PBEsol+DMFT gives Ge₄NiZr in P4/mmm, tetragonal ((001) in-plane biaxial strain of -2%) a γ of 5.952 mJ/(mol K²).

r²SCAN gives CrIr₆Nb in P6̄m2, hexagonal an E above hull of 51 meV per atom, an E_coh of 7.00 eV/atom, a density of states at the Fermi level of 0.59 per eV per atom, a bare Sommerfeld coefficient of 11.12 mJ/(mol K²), a density of 18.8 g/cm3 and a ΔHf (incl. SOC) of -0.413 eV/atom.

r2SCAN+rVV10 gives AgIrTe₄ in P2/m, monoclinic an E above hull of 29 meV per atom, an E_coh of 3.64 eV/atom, a density of states at the Fermi level of 0.27 per eV per atom, a bare Sommerfeld coefficient of 3.78 mJ/(mol K²), a density of 8.49 g/cm3 and a ΔHf (incl. SOC) of -0.173 eV/atom.

PBEsol+DMFT gives B₂Co₂LaN₃Y₂ in I4/mmm, tetragonal a γ of 5.46 mJ/(mol K²).

r2SCAN+U+rVV10 gives BrCl₃Cu₃ in P6₃/m, hexagonal an E above hull of 51 meV per atom, a density of states at the Fermi level of 0.73 per eV per atom, a bare Sommerfeld coefficient of 11.97 mJ/(mol K²) and a density of 3.68 g/cm3.

r²SCAN gives CuNb₅Rh₆ in Immm, orthorhombic an E above hull of 7 meV per atom, an E_coh of 6.15 eV/atom, a density of states at the Fermi level of 0.65 per eV per atom, a bare Sommerfeld coefficient of 18.5 mJ/(mol K²) and a density of 10.46 g/cm3.

r²SCAN predicts that AgCa₄Ga in P4/mmm, tetragonal has an E above hull of 52 meV per atom, an E_coh of 2.61 eV/atom, a density of states at the Fermi level of 0.83 per eV per atom, a bare Sommerfeld coefficient of 11.82 mJ/(mol K²) and a density of 3.06 g/cm3.

r²SCAN predicts that Cu₂Si₄Sr₃ in C2/m, monoclinic has an E above hull of 17 meV per atom, an E_coh of 4.03 eV/atom, a density of states at the Fermi level of 0.41 per eV per atom, a bare Sommerfeld coefficient of 8.73 mJ/(mol K²) and a density of 4.10 g/cm3.

r²SCAN predicts that Ir₂LaV₂ in I4/mmm, tetragonal has an E above hull of 67 meV per atom, an E_coh of 6.11 eV/atom, a density of states at the Fermi level of 0.60 per eV per atom, a bare Sommerfeld coefficient of 7.10 mJ/(mol K²), a density of 10.95 g/cm3 and a ΔHf (incl. SOC) of -0.605 eV/atom.

r²SCAN gives AuHoPb in F4̄3m, cubic (remark: 4f levels left out) an E above hull of 0.0 meV per atom, a density of states at the Fermi level of 0.03 per eV per atom, a bare Sommerfeld coefficient of 0.24 mJ/(mol K²), a density of 12.26 g/cm3 and a ΔHf (incl. SOC) of -0.821 eV/atom.

r²SCAN predicts that ScGaAl6 in Cmmm has an E above hull of 115 meV per atom, an E_coh of 3.68 eV/atom, a density of states at the Fermi level of 0.35 per eV per atom, a bare Sommerfeld coefficient of 6.64 mJ/(mol K²) and a density of 3.39 g/cm3.

PBEsol+DMFT predicts that the (0001) surface of PtNi2Cu3 in R-3m (6.3 Å film) has a γ of 31.812 mJ/(mol K²).

r²SCAN gives Y5Fe2Zn in I4/mcm an E above hull of 91 meV per atom, an E_coh of 3.94 eV/atom, a density of states at the Fermi level of 0.76 per eV per atom, a bare Sommerfeld coefficient of 14.24 mJ/(mol K²) and a density of 5.15 g/cm3.

PBEsol+DMFT predicts that B₂CaCo₂N in I4/mmm, tetragonal has a γ of 21.600 mJ/(mol K²).

PBEsol+DMFT predicts that YCoC2 in Amm2 has a γ of 4.712 mJ/(mol K²).

r2SCAN+rVV10 predicts that BiTe₃Y₄ in Cmmm, orthorhombic has an E above hull of 18 meV per atom, an E_coh of 4.89 eV/atom, a density of states at the Fermi level of 0.52 per eV per atom, a bare Sommerfeld coefficient of 9.76 mJ/(mol K²), a density of 6.67 g/cm3 and a ΔHf (incl. SOC) of -1.444 eV/atom.

r²SCAN predicts that Ir₃MgY₃Zn₂ in Amm2, orthorhombic has an E above hull of 13 meV per atom, an E_coh of 4.99 eV/atom, a density of states at the Fermi level of 0.45 per eV per atom, a bare Sommerfeld coefficient of 9.54 mJ/(mol K²), a density of 9.51 g/cm3 and a ΔHf (incl. SOC) of -0.700 eV/atom.

r²SCAN gives TiPdIn2 in P4/mmm an E above hull of 36 meV per atom, an E_coh of 3.81 eV/atom, a density of states at the Fermi level of 0.41 per eV per atom, a bare Sommerfeld coefficient of 3.92 mJ/(mol K²) and a density of 8.71 g/cm3.

r2SCAN+rVV10 gives BrMnSbSe₂ in Pnma, orthorhombic a CV at 50 K of 55.5 J/(mol K), a CV at 100 K of 95.0 J/(mol K), a CV at 200 K of 116.0 J/(mol K), a CV at 298 K of 120.5 J/(mol K), a CV at 600 K of 123.5 J/(mol K) and a CV at 1000 K of 124.5 J/(mol K).

r²SCAN gives AgAl₂Ni in P4/mmm, tetragonal an E above hull of 76 meV per atom, an E_coh of 4.02 eV/atom, a density of states at the Fermi level of 0.23 per eV per atom, a bare Sommerfeld coefficient of 2.20 mJ/(mol K²) and a density of 6.58 g/cm3.

r²SCAN gives B₄CoSc in Pbam, orthorhombic an E above hull of 0.0 meV per atom, an E_coh of 6.24 eV/atom, a density of states at the Fermi level of 0.31 per eV per atom, a bare Sommerfeld coefficient of 4.38 mJ/(mol K²) and a density of 4.76 g/cm3.

PBEsol+DMFT predicts that Cr3Hf2Ta3C8 in P2/m (+4.5% uniaxial strain along [001]) has a γ of 67.68 mJ/(mol K²).

r²SCAN predicts that CuHfZr in Cmcm, orthorhombic has an E above hull of 6 meV per atom, an E_coh of 5.45 eV/atom, a density of states at the Fermi level of 0.49 per eV per atom, a bare Sommerfeld coefficient of 3.48 mJ/(mol K²), a density of 9.75 g/cm3 and a ΔHf (incl. SOC) of -0.139 eV/atom.

r2SCAN+U predicts that MgZnNiTi3O9 in P3 has a vib. entropy (50 K) of 8 J/(mol K), a vib. entropy (100 K) of 44 J/(mol K), a vib. entropy (200 K) of 148 J/(mol K), a vib. entropy (298 K) of 246 J/(mol K), a vib. entropy (600 K) of 468 J/(mol K) and a vib. entropy (1000 K) of 650 J/(mol K).